Simulation summary

* cubic Ta₄C₃N [No. 221]: HSEsol conventional cell volume (Z = 1) 85.68 Å³